First-principles data

Cr₂TeO₆ (P4₂/mnm, #136)
functional: r2SCAN + SOC
m_orb(Cr) for M ∥ c: -0.027 μB
orbital magnetic moment of chromium with spins along the a axis: -0.028 μB